DFT results

crystal  symmetry  functional  result
AgCoF3  C2/m  r2SCAN+U  shear modulus G 14.3 GPa; Young's modulus 40.2 GPa; Poisson ratio (ν) 0.40; ρ 5.56 g/cm3; bulk modulus 58.6 GPa; universal anisotropy index A^U 4.5
Ge2Se3  R-3m  vdW-DF-cx  net magnetization 0.00 μB/atom